formula & symmetry & method & result \\
\hline
KAg3TeSe & C2/m & r2SCAN+rVV10 & cell volume 613.0 Å³; number of atoms in the cell 24 \\
ZnCdBr$_{2}$I$_{2}$ & Pmm2 & PBE+D3(BJ)+SOC & cell volume 203.7 Å³; number of atoms in the cell 6 \\
VCu$_{2}$RbS$_{4}$ & Ama2 & DFT-r2SCAN & cell volume 734.4 Å³; number of atoms in the cell 32; volume per atom 22.95 Å³ \\
Ge$_{9}$Si$_{7}$ & Pm & GFN1-xTB (tight binding) & cell volume 371.1 Å³; number of atoms in the cell 16 \\
AgC6F5 & P-1 & r2SCAN+rVV10 & cell volume (Z = 4) 642.2 Å³ \\
MoWS2Se2 & P2/m & PET-OMat-S+D3(BJ) (machine-learned potential) & cell volume 224.3 Å³; number of formula units Z 2; volume per atom 18.69 Å³ \\
TaCs3Po4 & No. 217 & DFT-PBEsol & cell volume 776.7 Å³; number of atoms in the cell 16 \\
NbZrCN & P4/mmm & DFT-r2SCAN & cell volume (Z = 1) 47.08 Å³ \\
Al$_{8}$ZrBa & C2/m & DFT-PBEsol & cell volume 408.0 Å³; number of formula units Z 2; volume per atom 20.40 Å³ \\
Ca3Ga3Si2TaO14 & P321 & DFT-PBEsol & cell volume 281.5 Å³; number of atoms in the cell 23 \\
GaBa$_{3}$Li$_{5}$ & P$\bar{6}$2m & r2SCAN+rVV10 & cell volume 309.4 Å³; number of atoms in the cell 9 \\
BaCo2Sb2 & P4/nmm & DFT-PBE & cell volume (Z = 2) 218.1 Å³ \\
Ti$_{2}$LiCl$_{6}$ & P$\bar{1}$ & r2SCAN+U+rVV10 & cell volume (Z = 1) 197.9 Å³; volume per atom 21.99 Å³ \\
AgLi$_{3}$I$_{4}$ & Amm2 & DFT-r2SCAN & cell volume (16 atoms) 537.1 Å³ \\
LaNi7O12 & Im-3 & DFT-r2SCAN & cell volume 374.7 Å³; number of formula units Z 2; volume per atom 9.368 Å³ \\
OsCdBa$_{2}$O$_{6}$ & Fm$\bar{3}$m & DFT-PBEsol & cell volume (Z = 4) 567.7 Å³ \\